Computed values

Within MACE-MPA-0 (machine-learned potential), CoAg3Ti3Al (C222) (remark: doubtful: it relaxed to a cell whose proportions differ from the given one's by over 8%) is found to have a cell volume V (Z = 2) of 256.8 Å³. Within MACE-MPA-0 (machine-learned potential), orthorhombic RhCo3 (Cmmm) is found to have a unit cell volume of 192.1 Å³ and a number of atoms in the cell of 16. Within rev-vdW-DF2, tetragonal KPb2F5 (I4/mmm) is found to have a volume of the conventional unit cell of 288.1 Å³, a number of formula units Z of 2 and a volume per atom of 18.01 Å³. orthorhombic PtRh2Ni3Al6 (Pmm2) was studied in PET-MAD-S 1.6 (machine-learned potential), where its unit-cell volume equals 154.0 Å³, its number of formula units Z equals 1 and its volume per atom equals 12.83 Å³. tetragonal CaTiO3 (I4/m) was studied in MACE-MPA-0 (machine-learned potential), where its unit cell volume (40 atoms) equals 603.5 Å³. orthorhombic Ni5Si2 (Cccm) was studied in PBEsol, where its volume of the unit cell (28 atoms) equals 301.8 Å³. wurtzite InSb (P63mc) was studied in revPBE, where its unit cell volume (Z = 2) equals 151.0 Å³. Within PBE, rhombohedral TaCo3B2 (R-3m) is found to have a unit-cell volume (hexagonal axes) of 526.5 Å³, a number of atoms in the cell of 54 and a volume per atom of 9.750 Å³. rhombohedral Hf2SCl2 (R-3m) was studied in r2SCAN+rVV10, where its unit cell volume (hexagonal axes) equals 290.7 Å³, its number of formula units Z equals 3 and its volume per atom equals 19.38 Å³. Within r2SCAN, hexagonal SrGa2As2 (P63/mmc) is found to have a conventional cell volume (10 atoms) of 244.1 Å³. tetragonal Al2Cl5F (I4/mmm) was studied in SevenNet-l3i5 (machine-learned potential), where its unit-cell volume (Z = 2) equals 371.5 Å³. cubic Li3Ag (Pm-3m) was studied in PET-MAD-S 1.6 (machine-learned potential), where its cell volume equals 67.71 Å³, its number of atoms in the cell equals 4 and its volume per atom equals 16.93 Å³.